* HfZrMoCu [#216]: r²SCAN states at the Fermi level 0.66 per eV per atom
* MgAlGaSnAs4 [#82], at p = 3 GPa: GGA-PBEsol lowest optical phonon at the zone centre (negative if imaginary) 57.60 cm⁻¹
* Pd6Ag2S [#225]: r²SCAN (remark: metallic, and in good metals electrons carry most of the heat) bulk over shear modulus 6.30, longitudinal sound speed 4.15 km/s, transverse sound speed 1.50 km/s, mean sound speed 1.71 km/s, Debye temperature 202 K, minimum lattice thermal conductivity 0.63 W/(m K)
* RbAlSiO4 [#33]: r²SCAN mean Bader charge (Rb) 0.89 e, mean Bader charge (Al) 2.58 e, mean Bader charge (Si) 3.34 e, mean Bader charge (O) -1.70 e
* ZrCo5NiGe6 [#35], -1% equibiaxial strain in (010): r²SCAN longest distance from Ge to its first shell of neighbours 2.614 Å, strain normal to the (010) plane 0.657 %
* Dion–Jacobson CsLaTa2O7: r²SCAN hole mass (in the ab plane) 2.1 m_e, hole mass (along c) 25 m_e
* KYGeSe4 [#4]: r2SCAN+rVV10 electrons per atom (filled shells, K 3p) 6.0, band centre from the valence band top (filled shells, K 3p) -13.33 eV, electrons per atom (filled shells, Y 4d) 1.7, electrons per atom (filled shells, Ge 4s) 1.2, band centre from the valence band top (filled shells, Ge 4s) -9.40 eV, electrons per atom (filled shells, Ge 4p) 2.3
* Cu2HgSnS4 [#121], -0.75% equibiaxial strain in (001): GGA-PBEsol (remark: without LO-TO splitting) highest zone-center phonon frequency 339 cm-1
* TaNbNi2 [#123]: GGA-PBEsol elastic constant C13 177.7 GPa, elastic constant C33 307.5 GPa, elastic constant C44 113.4 GPa, Poisson's ratio (Hill average) 0.386, longitudinal speed of sound in a polycrystal 4.958 km/s, transverse speed of sound in a polycrystal 2.136 km/s
* (10-10)-oriented Nb2PtGa3 surface [#194], 8.9 Å thick film: GGA-PBEsol surface energy 1.8 J/m2
* (0 0 1)-oriented Ag4TeS5 surface [#2]: r2SCAN+rVV10 surface energy 0.2 J/m2
* Y5RhIn2 [#55]: r²SCAN resistivity times mean free path along worst axis 39.7 ×10⁻¹⁶ Ω m²
* CaNiP4O12 [#15], T = 300 K: r2SCAN+U isochoric heat capacity 2.08 MJ/(m³ K)
* Mg4TiO5 [#13]: r2SCAN+U (remark: the magnetic order is undecided) largest atomic moment 1.20 μB, magnetisation 0.00 T
* Rb2VI4Br2 [#12]: r2SCAN+U+rVV10 net magnetic moment 0.1 μB/atom
* Ti4O5 [#87], +2% strain applied along the [001] axis: GGA-PBEsol density of states within about 0.2 eV of the Fermi level 0.406 states/eV per atom, energy relative to the unstrained cell 5.446 meV/atom, uniaxial stress, positive in tension 8.699 GPa
* Sc5SbTe5 [C2/m]: r2SCAN+rVV10 electrons per atom (filled shells, Sc 3d) 1.9, band centre from the Fermi level (filled shells, Sc 3d) -3.01 eV, electrons per atom (filled shells, Sb 5s) 1.6, band centre from the Fermi level (filled shells, Sb 5s) -10.12 eV, electrons per atom (filled shells, Sb 5p) 4.1, band centre from the Fermi level (filled shells, Sb 5p) -3.17 eV
* cubic CdS(110) with a tetragonal InGaAs2(100) [zincblende (110)] overlayer: r2SCAN+rVV10 work of separation 1.31 J/m², shortest distance across 2.54 Å, interface dipole -0.330 eV
* Tl2GdP2S7 [#12]: HSE calculated least direct gap 3.00 eV, calculated band gap with spin-orbit coupling 2.96 eV
* BeAg2GeTe3Se [#1], (001) plane strained biaxially by +3%, remaining dimensions unchanged: GGA-PBEsol lowest optical phonon at the zone centre (negative if imaginary) 33.28 cm⁻¹
* (11-20)-oriented InSnBr3 surface [#148], 7.8 Å thick film: r²SCAN (remark: doubtful: it includes the strain energy of another functional's geometry) surface energy 0.1 J/m2
* Bi4Te3Se3 [#8]: r2SCAN+SOC (remark: The undoped crystal's own electrons and holes change the coefficient by 10 μV/K or more up to 10¹⁸ per cm³ at 300 K, up to 10¹⁹ at 600 K and up to 10²⁰ at 900 K, and the second set's often at heavier doping and lower temperature too. Those values, of which some even have their sign reversed, hang on the gap, and on giving electrons and holes the same relaxation time. r2SCAN usually makes a gap too narrow. HSE06 gives these bands a gap of 0.21 eV) undoped Seebeck coefficient (third, 300 K) 273 μV/K, undoped Seebeck coefficient (third, 600 K) 270 μV/K, undoped Seebeck coefficient (third, 900 K) 236 μV/K
* Sr(BrO3)2·H2O [#15]: r2SCAN shifted to the HSE06 gap refractive index at long wavelengths 1.77, electronic permittivity 3.13, refractive index at 589 nm 1.80, birefringence at long wavelengths 0.124, birefringence at 589 nm 0.133, Abbe number 41
* LuTa5C6 [#12]: r²SCAN formation energy -0.7 eV/atom